Calculated properties

NaFeZr2F11 (C2/m) by r²SCAN+U => energy above hull 3 meV/atom, density 3.60 g/cm³
Cs2(UO2)2(SO4)3 (P-421m) by DFT-r2SCAN => energy above hull 0.0 meV/atom, cohesive energy 5.21 eV/atom, density 4.73 g/cm³, formation energy with spin-orbit coupling -2.321 eV/atom [experiment: density 4.8 g/cm³ (X-ray density)]
HfSnBr6 (P-31c) by r²SCAN+rVV10 => energy above hull 0.0 meV/atom, cohesive energy 3.68 eV/atom, density 4.83 g/cm³, formation energy with spin-orbit coupling -1.291 eV/atom
Rb3Li3As2 (R-3m) by r²SCAN+rVV10 => energy above hull 30 meV/atom, cohesive energy 2.29 eV/atom, density 2.91 g/cm³
K7CaLu2B15O30 (R32) by DFT-r2SCAN => energy above hull 0.0 meV/atom, cohesive energy 6.28 eV/atom, density 2.91 g/cm³
BiHgF5 (C2/c) by DFT-r2SCAN => energy above hull 75 meV/atom, cohesive energy 3.13 eV/atom, density 8.11 g/cm³, formation energy with spin-orbit coupling -2.017 eV/atom
Li2Ti6O13 (C2/m) by DFT-r2SCAN => energy above hull 27 meV/atom, cohesive energy 6.42 eV/atom, density 3.25 g/cm³
C12H8CoN8 (P-1) by r²SCAN+rVV10 => energy above hull 274 meV/atom, cohesive energy 5.21 eV/atom, density 1.83 g/cm³
NaLi2NpCl6 (R3) by r²SCAN+U => energy above hull 46 meV/atom, density 3.39 g/cm³
Sr3HfV2O9 (C2) by r²SCAN+U => energy above hull 19 meV/atom, density 6.19 g/cm³, formation energy with spin-orbit coupling -3.195 eV/atom
LaGdZr2O7 (Imma) by DFT-r2SCAN => energy above hull 12 meV/atom, cohesive energy 7.34 eV/atom, density 6.41 g/cm³
C12H18Cu4I4N4 (P-1) by r²SCAN+rVV10 => energy above hull 170 meV/atom, cohesive energy 4.32 eV/atom, density 3.33 g/cm³, formation energy with spin-orbit coupling -0.128 eV/atom
C7H4CoO2S (C2/c) by r²SCAN+rVV10 => energy above hull 228 meV/atom, cohesive energy 5.40 eV/atom, density 2.08 g/cm³
LiTlBaCl4 (P21/m) by r²SCAN+rVV10 => energy above hull 62 meV/atom, cohesive energy 3.83 eV/atom, density 4.21 g/cm³, formation energy with spin-orbit coupling -2.163 eV/atom
Tl2PbMnO6 (R3) by DFT-r2SCAN => energy above hull 112 meV/atom, cohesive energy 3.89 eV/atom, density 9.32 g/cm³, formation energy with spin-orbit coupling -1.115 eV/atom
Rb2TaNiS4 (Fddd) by r²SCAN+rVV10 => energy above hull 27 meV/atom, cohesive energy 4.63 eV/atom, density 4.11 g/cm³, formation energy with spin-orbit coupling -1.229 eV/atom
Li2ZnF4 (C2/m) by DFT-r2SCAN => energy above hull 26 meV/atom, cohesive energy 4.06 eV/atom, density 3.25 g/cm³
K2PbF4 (Pbam) by DFT-r2SCAN => energy above hull 14 meV/atom, cohesive energy 3.91 eV/atom, density 4.46 g/cm³, formation energy with spin-orbit coupling -2.709 eV/atom
RbK3(TeO3)2 (P-3) by DFT-r2SCAN => energy above hull 6 meV/atom, cohesive energy 3.70 eV/atom, density 3.63 g/cm³, formation energy with spin-orbit coupling -1.618 eV/atom
LaTiOSe2 (C2/m) by DFT-r2SCAN => energy above hull 18 meV/atom, cohesive energy 5.74 eV/atom, density 6.04 g/cm³
LaAgSe2 (P21/c) by r²SCAN+rVV10 => energy above hull 0.0 meV/atom, cohesive energy 4.73 eV/atom, density 6.74 g/cm³
SrMgP3O2N5 (P21/c) by DFT-r2SCAN => energy above hull 0.0 meV/atom, cohesive energy 5.17 eV/atom, density 3.61 g/cm³
Ba2PbThO6 (P21/c) by DFT-r2SCAN => energy above hull 22 meV/atom, cohesive energy 5.78 eV/atom, density 7.90 g/cm³, formation energy with spin-orbit coupling -2.765 eV/atom
C17H18N2O3 (P-1) by r²SCAN+rVV10 => energy above hull 229 meV/atom, cohesive energy 4.92 eV/atom, density 1.42 g/cm³